Simulation summary

Ge3SeS2 [P21/m], point defect V(S), site 2e at 0.73 0.25 0.95
functional: r²SCAN+rVV10 with HSE06 band edges
remark: further charges may be stable
number of unpaired electrons (q = +2): 0.00
number of unpaired electrons (q = 0): 0.00
number of unpaired electrons (q = -1): 1
number of unpaired electrons (q = -2): 0.00

Ag3NbSe2S2 [Cmm2], point defect Nb(Ag), site 2a at 0 0 0
functional: r²SCAN+rVV10 with HSE06 band edges
remark: further charges may be stable
number of unpaired electrons (q = +1): 1
number of unpaired electrons (q = 0): 0.00
number of unpaired electrons (q = -1): 1

La2Si2O7 [C2/m], point defect F(O), site 4i at 0.36 0 0.71
functional: r²SCAN with HSE06 band edges
remark: further charges may be stable
number of unpaired electrons (q = +1): 0.00
number of unpaired electrons (q = 0): 1

Li2Mg2(SO4)3 [Pbcn], point defect O(i)
functional: r²SCAN with HSE06 band edges
number of unpaired electrons (q = +1): 1
number of unpaired electrons (q = 0): 0.00
number of unpaired electrons (q = -1): 1
number of unpaired electrons (q = -2): 0.00